Calculated properties

r²SCAN+rVV10, averaged at 300 K run on PbCN2 (lead cyanamide) (Pnma) finished: avg. mh* = 0.90 mₑ
r²SCAN+rVV10, averaged at 300 K run on In4Te4SeS (P1) finished: avg. mh* = 0.54 mₑ
a calculation of effective masses (r²SCAN on HSE06's structure, without spin-orbit coupling) run on α-aluminum oxide finished: avg. mh* = 3.39 mₑ, electron density-of-states effective mass = 0.40 mₑ, m*e along the lightest axis = 0.39 mₑ, m*e along the heaviest axis = 0.42 mₑ, interband spacing to the next-higher band at the electron band edge = 2.98 eV, valence-band DOS effective mass = 5.68 mₑ
r²SCAN+rVV10, averaged at 300 K run on KCaIBr2 (Cmcm) finished: avg. mh* = 1.23 mₑ
a calculation of effective masses (r²SCAN on HSE06+D3's structure, without spin-orbit coupling) run on SrCdSbBr (P-3m1) finished: avg. mh* = 0.65 mₑ, electron density-of-states effective mass = 0.39 mₑ, m*e along the lightest axis = 0.10 mₑ, interband spacing to the next-higher band at the electron band edge = 1.21 eV, valence-band DOS effective mass = 1.66 mₑ, smallest principal effective mass of holes = 0.44 mₑ
r²SCAN+D4, averaged at 300 K run on BiBr3 (bismuth tribromide) (Immm) finished: avg. mh* = 0.61 mₑ
r²SCAN, averaged at 300 K run on TlCuZrS3 (Cmcm) finished: avg. mh* = 0.74 mₑ
r²SCAN, without spin-orbit coupling, averaged at 300 K run on CaIn2N2 (P63/mmc) finished: avg. mh* = 0.45 mₑ